r²SCAN predicts that La3ScAl4O12 (space group No. 229) has a density of 6.031 g/cm³, a mean distance to the nearest neighbour of 2.025 Å, a lattice constant a of 7.485 Å, a mean distance from La to its 12 nearest neighbours of 2.658 Å and a mean distance from Sc to its 12 nearest neighbours of 2.611 Å.

r²SCAN predicts that Nb2CrBC2 (space group No. 63) has a density of 7.27 g/cm³, an energy above competing phases of -5 meV/atom, a cohesive energy of 6.87 eV/atom and a states at Fermi level of 0.33 per eV per atom.